According to r²SCAN+rVV10, La2Rh2I (P63/mmc, No. 194) has a cell volume of 280.8 Å³ and a number of formula units Z of 2.